DFT results

According to HSE06 hybrid DFT, low-temperature Li₃AsO₄ has a conventional cell volume (Z = 2) of 166.6 Å³.

According to r2SCAN meta-GGA, orthorhombic RbTlAu₂I₄ (space group I222) has a volume of the conventional unit cell of 653.5 Å³ and a number of atoms in the cell of 16.

According to PET-OMat-S (machine-learned potential), NbTi2C2N (space group Amm2) has a cell volume V of 129.7 Å³, a number of formula units Z of 2 and a volume per atom of 10.81 Å³.

At the r2SCAN meta-GGA level, cubic perovskite NaNbO₃ shows a unit-cell volume of 61.55 Å³ and a number of atoms in the cell of 5.

At the PBE+D4 level, monoclinic MgH₄ZnO₄ (space group P2/m) shows a unit-cell volume (10 atoms) of 82.49 Å³.

At the DFT (PBEsol) level, monoclinic Cu₂PbO₂ (space group C2/c) shows a volume of the conventional unit cell (Z = 4) of 291.9 Å³.

According to SevenNet-l3i5 (machine-learned potential), TaMoNiGa5 (space group Pmm2) has a unit cell volume of 119.6 Å³ and a number of formula units Z of 1.

According to r2SCAN+rVV10, Na2PtO3 (space group C2/m) has a cell volume of 264.7 Å³ and a number of formula units Z of 4.

According to HSE06 hybrid DFT, rhombohedral Y₃InIr₄O₁₄ (space group R-3m) has a cell volume V (hexagonal axes) of 766.5 Å³, a number of formula units Z of 3 and a volume per atom of 11.61 Å³.

At the PBE+D4 level, hexagonal In₂GaAlSe₆ (space group P-6m2) shows a cell volume V of 244.7 Å³ and a number of formula units Z of 1.

At the r2SCAN meta-GGA level, B1 YSb shows a cell volume V (8 atoms) of 238.9 Å³.

At the DFT (PBEsol) level, cubic MoRuSi (space group F-43m) shows a unit cell volume (Z = 4) of 190.4 Å³.

According to GFN1-xTB (tight binding), cubic ordered GaAs₀.₂₅P₀.₇₅ (space group P-43m) has a cell volume V (8 atoms) of 182.8 Å³ and a volume per atom of 22.85 Å³.

According to r2SCAN+rVV10, TlGaAlF7 (space group C2/m) has a unit cell volume (40 atoms) of 526.4 Å³.

At the r2SCAN meta-GGA level, CdScSbTe (space group R3m) shows a unit cell volume (hexagonal axes, Z = 3) of 426.5 Å³ and a volume per atom of 35.55 Å³.

At the r2SCAN meta-GGA level, δ′-Ti₂N (space group I4₁/amd) shows a unit cell volume (Z = 4) of 150.8 Å³.